| formula | space group | case | theory | result |
|---|---|---|---|---|
| BiRuF6 | R-3, #148 | - | r2SCAN and HSE06 | optical permittivity ε_opt 2.92; ionic contribution to the dielectric constant 6.30; index of refraction 1.71; birefringence 0.046; normal-incidence reflectivity from ε_∞ 0.068; α_el 11.2 Å³ per formula unit |
| HfCoPdGa | F-43m, #216 | - | DFT-r2SCAN | absorptive part of the interband relative permittivity at 3 eV 13; absorptive part of the interband relative permittivity at 5 eV 15 |
| Y2RhSbO7 | Imma, #74 | electrons in the conduction band | HSE06 with spin–orbit coupling | peak thermoelectric power factor per relaxation time at room temperature for a thermopower magnitude of 100 μV/K or more 3.6 ×10¹⁰ W/(m K² s); peak thermoelectric power factor per relaxation time at 600 K for a thermopower magnitude of 100 μV/K or more 11 ×10¹⁰ W/(m K² s) |
| Cr3Si-type Nb3Si | - | biaxial ε_∥ = +1%, (001) plane | MS2 | DOS within ~0.2 eV of E_F 1.322 states/eV per atom |
| Ni5GeP2 | Immm | - | DFT-r2SCAN | ε′(633 nm) -3.4; imaginary permittivity ε″ at 633 nm 15 |
| Pd2ZrO6 | P-31m, #162 | treated as non-magnetic | r2SCAN+U | ρ 6.53 g/cm^3 |
| LiSO3F | C2/m | +0.75% biaxial strain in the (001) plane | CHGNet 0.3.0+D3(BJ) (machine-learned potential) | lowest optical phonon frequency at Γ (imaginary shown as negative) 68.25 cm⁻¹ |
| CaGa4O7 | C2/c | +2.4% uniaxial strain along [100], other dimensions held | DFT-PBEsol | E_strain 3.139 meV per atom; σ (uniaxial, tension positive) 3.441 GPa |